DFT results

1. Ti2Pt4Cu3 [C2/m]: DFT (r2SCAN) ΔE_f -0.67 eV per atom
2. HoNiSn₂ [Pnma, orthorhombic]: DFT (r2SCAN) ΔE_f -0.59 eV per atom
3. Cs₂InF₆ [P6₃mc, hexagonal]: DFT (r2SCAN) ΔE_f -2.56 eV per atom
4. SrP₄ [P2₁/c, monoclinic]: DFT (PBEsol) ΔE_f -0.46 eV per atom
5. Hf₄Ti₃CN₆ [R3m, rhombohedral]: DFT (r2SCAN) ΔE_f -1.79 eV per atom
6. cubic LaCuO₃: vdW-DF-cx (remark: doubtful: it includes the strain energy of another functional's geometry) ΔE_f -2.20 eV per atom
7. Mn₂Ir [P4/mmm, tetragonal]: DFT (r2SCAN) ΔE_f -0.41 eV per atom
8. VIrAl₂ [Fm3̄m, cubic]: DFT (r2SCAN) ΔE_f -0.76 eV per atom
9. DyAg₁₆Ga₈Al₇Te₃₂ [I4̄, tetragonal]: r2SCAN+rVV10 ΔE_f -0.37 eV per atom
10. MgAgP [P4/nmm, tetragonal]: hybrid DFT (HSE06) (remark: doubtful: it includes the strain energy of another functional's geometry) ΔE_f -0.33 eV per atom
11. La₆PdIn₃ [P2₁/m, monoclinic]: DFT (r2SCAN) ΔE_f -0.54 eV per atom
12. SmPd₂Al₃ [P6/mmm, hexagonal]: hybrid DFT (HSE06) ΔE_f -0.98 eV per atom